DFT results

formula & symmetry & system & theory & remark & result \\
\hline
CuGaSiSe4 & I-4 & - & r2SCAN & without LO-TO splitting & highest zone-center phonon frequency 413 cm⁻¹ \\
Ba5Si2N6 & No. 19 & Ba vacancy defect, 4a position with (x, y, z) = (0.17, 0.74, 0.23) & r2SCAN with HSE06 band edges & - & zero phonon line (electron capture at charge -1) 1.54 eV; relaxation energy (electron capture at charge -1) 0.55 eV; mean phonon energy (electron capture at charge -1) 57 meV; emission peak if radiative (electron capture at charge -1) 0.99 eV \\
SrNiUSe3 & No. 63 & - & HSE06 & - & calculated band gap 0.97 eV \\
cubic Zn2Ti3O8 & - & (110) face & r2SCAN & - & surface energy 0.76 J/m² \\